First-principles data

[r²SCAN] IrPdV₂ in Pmmn: sizes of spin moments (with spin-orbit coupling, V) = 1.22 μB
[r²SCAN] As₂InPt₇ in I4/mmm: colour CIELAB (L*) = 81, colour CIELAB (a*) = 2, colour CIELAB (b*) = 3, colour CIELAB (C*) = 4
[r2SCAN+U] F₆MgNiRb in Imma: density = 3.68 g/cm³, energy above competing phases = 34 meV/atom
[r²SCAN] Ca₅Ir in Pnma, neutral missing calcium atom, lattice site 8d, (x, y, z) = (0.19, 0.57, 0.86), μ_Ca at the Ca-rich limit: formation energy = 1.08 eV
[OFR2] Pt₃SSe₂Te₃ in Cm, atomically thin sheet, 1-layer (remark: doubtful): surface ionization energy = 5.79 eV
[r2SCAN+rVV10] C10H11ClO3 in Cc: electron mass (at 8° from a) = 4.3 m_e, electron mass (at 8° from the normal to the ab plane) = 26 m_e, electron mass (along b) = 38 m_e
[GGA-PBEsol] BaPdZn2 in R3m, (11-20) surface, 6.6 Å film: surface energy = 0.80 J/m²
[r²SCAN] PdRhSn₄ in P4/mmm: unscreened plasma energy of free electrons = 5.80 eV, least unscreened plasma energy over polarisations = 5.58 eV, lowest plasmon = 14.53 eV, plasmonic quality −ε1/ε2 at 633 nm = 0.02, sunlight absorbed by an opaque piece = 39 %, daylight through a 10 nm film = 20 %